DFT results

Rh3Pt5 (space group Cmmm) / r²SCAN / magnetisation 0.36 T / spin polarisation at Fermi level 20 %
Al3Sc(111) bonded to BeO(10−10) / r²SCAN+rVV10 (remark: this method failed a lab check: a work of adhesion's change between two substrates) / work of separation 0.51 J/m² / work of adhesion (at most twice the metal's surface energy) 0.51 J/m² / contact angle 131 degrees
GdAuSe2 (space group P-421m) / r²SCAN / nearest neighbours (Au–Se) 2.71 Å / nearest neighbours (Gd–Se) 2.83 Å
plumbic oxide (space group C2/m) / r²SCAN / energy above hull 45 meV/atom / cohesive energy 3.75 eV/atom / density 9.01 g/cm³ / formation energy with spin-orbit coupling -0.834 eV/atom; vs observed: PbO2 (P42/mnm): cohesive energy = 970.7 kJ/mol (298.15 K, atomisation enthalpy at 298 K); PbO2 (plattnerite, P42/mnm): density = 9.375 g/cm³ (given as specific gravity); PbO2 (tetragonal, P42/mnm): formation enthalpy = -277.4 kJ/mol, or -0.9584 eV/atom (298 K)
MnNbVO6 (space group P1), on the lattice of CuNbVO6 / r²SCAN / largest spin moment on one atom 4.147 μB
Sc2CoAl4Si2 (space group I4/mmm) / r²SCAN / interband ε2 (0.5 eV) 24 / interband ε2 (0.75 eV) 26 / interband ε2 (1 eV) 22 / interband ε2 (1.25 eV) 24 / interband ε2 (1.5 eV) 21 / interband ε2 (2 eV) 17
Zn3BeTe4 (space group P-43m) / HSEsol / electronic permittivity 7.32 / lowest optical vibration at Γ 60 cm⁻¹ / highest vibration at Γ, with the longitudinal shift 445 cm⁻¹
TiCrRhGa (space group F-43m) / r²SCAN / colour CIELAB (L*) 77 / colour CIELAB (a*) 2 / colour CIELAB (b*) 2 / colour CIELAB (C*) 2
Hg1212 (space group P4/mmm) / r²SCAN+U / magnetic moment 0.00 μB per atom
BaCa2Si3O9 (space group P-1), electrons / HSE06+SOC / highest power factor over relaxation time (300 K) 2.8 ×10¹⁰ W/(m K² s) / highest power factor over relaxation time (600 K) 7.5 ×10¹⁰ W/(m K² s) / highest power factor over relaxation time (900 K) 14 ×10¹⁰ W/(m K² s)
Cs6HgBr5 (space group C2/m) / r²SCAN+rVV10 / sizes of spin moments (with spin-orbit coupling, Hg) 0.22 μB
C6H9O9P3 (space group P-1) / HSE / theoretical least direct gap 5.00 eV / theoretical band gap with spin-orbit coupling 4.98 eV
Tl2Ni(CN)4 (space group P2_1/c) / r²SCAN / elastic constant (C44) 5.4 GPa / elastic constant (C55) 10.2 GPa / elastic constant (C66) 5.2 GPa / elastic constant (C15) -6.6 GPa / elastic constant (C25) 1.2 GPa / elastic constant (C35) -5.4 GPa
MgP2 (space group I4122) / SCAN / volume 21.5 Å³ per atom
Ba4In2Te2S5 (space group P4/mbm), (100) surface, ending in Ba (out of BaS2) over Te, 2 S (out of BaS2) and Ba2In2S, from the bulk band edges / r²SCAN+rVV10 / surface ionization energy 3.81 eV
Pb2Bi2STe4 (space group R3m) / r²SCAN+rVV10 (remark: without LO-TO splitting) / highest zone-center phonon 199 cm⁻¹